{"compound": "orthorhombic Hg1 Pb1 Se4 Sn2", "space_group": "Cccm, no. 66", "method": "PET-OMAD-S (machine-learned potential)", "volume of the conventional unit cell [Å³]": 828.2, "number of formula units Z": 4}